{"compound": "Pb4Zn4Se2Te3S3", "space_group": "Pm", "method": "PBEsol", "remark": "doubtful: the cells may differ in a second way, such as a distortion that only some of them made, so their differences needn't come from the stated change", "cell volume V [Å³]": 418.8, "number of atoms in the cell": 16}
{"compound": "B11 TiAg", "space_group": "P4/nmm", "method": "PET-OMat-S (machine-learned potential)", "cell volume V [Å³]": 69.93, "number of atoms in the cell": 4, "volume per atom [Å³]": 17.48}
{"compound": "K3CrV2O8", "space_group": "P-3m1", "method": "PBE+U", "cell volume V [Å³]": 214.3, "number of formula units Z": 1}
{"compound": "Pt3InC", "space_group": "Pm-3m", "method": "SevenNet-l3i5 (machine-learned potential)", "cell volume V [Å³]": 77.14, "number of formula units Z": 1}